Computed values

Within r²SCAN, Sc2HfZr3N6 [C2/m] is found to have a number of 2p electrons per nitrogen atom in filled states of 4.2 and a barycentre of the filled part of the N 2p band referenced to the Fermi energy of -5.02 eV.